Calculated properties

With r2SCAN+U, we obtain for Bi2ScCrO6 (space group P21/c) a calculated bandgap of 2.57 eV.